First-principles data

Crystal & Space group & Theory & States at the Fermi level [per eV per atom] \\
\hline
tetragonal ZnMnZr$_2$ & #123 & r2SCAN & 0.74 \\
orthorhombic Ir$_2$NiYB$_2$ & #65 & r2SCAN & 0.30 \\
rhombohedral Al$_4$PtRu$_2$Ni & #166 & r2SCAN & 0.37 \\
NdNiIn & P-62m & r2SCAN & 0.95 \\
rhombohedral Eu$_2$PBr & #166 & r2SCAN+rVV10 & 0.40 \\
tetragonal Al$_{16}$Fe$_3$Zr$_4$ & #123 & r2SCAN & 0.36 \\
tetragonal Rh$_6$VZr & #123 & r2SCAN & 0.61 \\
tetragonal Ni$_5$TiGe & #123 & r2SCAN & 0.20 \\